DFT results

| Compound | Symmetry | Method | ΔHf [eV/atom] |
|---|---|---|---|
| Li2Mn2Si4O11 | P-1 | r²SCAN+U | -2.80 |